Q: What does r2SCAN meta-GGA give for MgTe₃O₈ in C2/c, no. 15?
A: The E(VB) − E(VB−1) is 0.00 eV.

Q: What does r²SCAN+rVV10 give for BiSb₃Se₆ in P2₁/m, no. 11?
A: The average net Bader charge per Bi atom is 1.14 e, the average net Bader charge per Sb atom is 1.01 e and the average net Bader charge per Se atom is -0.69 e.

Task: estimate the DFT (PBEsol) result for a substitutional bromine impurity at the oxygen site in zircon-type gadolinium vanadate (1/24 substitution).
Answer: a-axis lattice constant 7.248 angstrom, unit-cell parameter c 6.370 angstrom, d_avg (doped site to nearest atom) 2.332 angstrom and ΔV_atom/V_atom 2.939 %

Q: What does BLYP give for Zr₂In in I4/mmm, no. 139 (remark: without LO-TO splitting)?
A: The highest-frequency Γ mode without LO–TO splitting is 147 cm-1.

Q: What does r2SCAN meta-GGA give for Sr3PtO4 in I4/mmm (on the lattice of Ba3PtO4)?
A: The frequency of the lowest Γ-point optical mode (negative values denote imaginary frequencies) is -118.8 cm-1.

Task: estimate the DFT-LDA result for C4H3Cl2NS in P21/c (at 3 GPa).
Answer: me* 1.31 mₑ

Q: What does HSE06 hybrid DFT give for Ca₄ZrN₄ in P-1, no. 2?
A: The computed direct gap Eg^dir is 2.27 eV.

Task: estimate the r2SCAN meta-GGA result for Y₂MgAu₂ in P4/mbm, no. 127.
Answer: electric field gradient (EFG) Vzz at yttrium nuclei 3.85 ×10²¹ V/m², asymmetry parameter of the electric field gradient at Y 0.29, electric field gradient (EFG) Vzz at magnesium nuclei 1.36 ×10²¹ V/m², asymmetry parameter of the electric field gradient at Mg 0.00, Mg quadrupolar coupling constant CQ (absolute value) 6.56 MHz and highest-frequency Mg NQR line 1.97 MHz

Q: What does r²SCAN+rVV10 give for non-crystalline Se-Ge-In (20 at.% Ge and 8 at.% In, balance Se) (remark: a learned potential made the glass)?
A: The ρ is 4.43 g/cm3.

Task: estimate the HSE06+D3 result for Li₂CdGeSeS₃ in Pmn2₁, no. 31.
Answer: cell volume per atom 20.9 Å^3/atom

Task: estimate the r2SCAN meta-GGA result for NaVSe₂F₂ in P2₁, no. 4.
Answer: cell volume per atom 19.8 Å^3/atom

Task: estimate the r2SCAN meta-GGA result for half-Heusler YNiBi in F-43m.
Answer: E_form -0.76 eV atom⁻¹

Q: What does r²SCAN+U give for the (10-10) face of MnSnVF₆ in P-31c, no. 163 (terminated by Mn (out of MnV), with half a layer of F, half a layer of F, V (out of MnV) and Sn₂F₄ beneath)?
A: The shift of the outer Mn atoms toward the vacuum, relative to the slab midplane is -0.46 angstrom.

Q: What does HSE06 hybrid DFT give for Sr₃MoS₆ in C2/m, no. 12?
A: The cell volume per atom is 25.5 Å^3/atom.

Task: estimate the r²SCAN+rVV10 with HSE06 band edges result for Mg vacancy in MgCdTe2 in R3m (in the growth that favours it most).
Answer: formation energy ΔEf with the Fermi level at the center of the bandgap 1.38 eV

Q: What does r2SCAN meta-GGA give for Zr₂Ni₉Sb in P4/mmm, no. 123?
A: The real part of the relative permittivity at 633 nm is -1.2 and the optical dielectric constant (imaginary part, 633 nm) is 32.

Task: estimate the r²SCAN+rVV10 result for Im-3m Na(100) on P-6m2 MoP(10-11), fit 2.
Answer: ideal work of separation 1.38 J/m², shortest film–substrate distance 2.75 angstrom and contact potential Vc -1.74 eV

Q: What does r2SCAN meta-GGA give for RuPt₆Zn in P4/mmm, no. 123?
A: The absorptive part of the interband relative permittivity at 0.5 eV is 80, the absorptive part of the interband relative permittivity at 0.75 eV is 62, the absorptive part of the interband relative permittivity at 1 eV is 60, the absorptive part of the interband relative permittivity at 1.25 eV is 46, the absorptive part of the interband relative permittivity at 1.5 eV is 41 and the absorptive part of the interband relative permittivity at 2 eV is 35.

Task: estimate the r2SCAN meta-GGA result for BiMg₂O₂(PO₄) in Cmcm, no. 63.
Answer: bandgap pressure coefficient αP 20.4 meV/GPa, computed volume deformation potential of the band gap aV -1.91 eV, computed hydrostatic deformation potential of the lowest direct gap (dE/d ln V) -1.93 eV and incompressibility K 93.5 GPa

Q: What does HSE06 hybrid DFT give for BaAg2Sn in R-3m?
A: The DOS near EF (about ±0.2 eV) is 0.231 states/eV per atom and the avg. Fermi velocity vF is 8.484 10⁵ m/s.

Q: What does r2SCAN meta-GGA give for Cu₂Cd Laves phase in P6₃/mmc, no. 194?
A: The electrical resistivity along the a axis at room temperature is 6.5 micro-ohm cm and the ρ (I ∥ c) at room temperature is 8.0 micro-ohm cm.

Q: What does r²SCAN+rVV10 give for CrPSe₄ in P-1, no. 2?
A: The electric field gradient (EFG) Vzz at chromium nuclei is -0.73 ×10²¹ V/m², the asymmetry parameter of the electric field gradient at Cr is 0.53, the Cr quadrupolar coupling constant CQ (absolute value) is 2.64 MHz, the highest-frequency Cr NQR line is 1.38 MHz, the electric field gradient (EFG) Vzz at phosphorus nuclei is -2.44 ×10²¹ V/m² and the asymmetry parameter of the electric field gradient at P is 0.51.

Q: What does r²SCAN+SOC give for VPd₂Pt in P4/mmm, no. 123?
A: The computed energy band gap is 0.00 eV.

Q: What does r2SCAN meta-GGA give for Mg₂CuSi₂ in C2/m, no. 12?
A: The cell volume per atom is 16.5 Å^3/atom.